Ba8SrGa2 intermetallic (C2/m) by r2SCAN → absolute value of the nuclear quadrupole coupling constant of gallium 19.0 MHz, max. NQR freq. (Ga) 10.8 MHz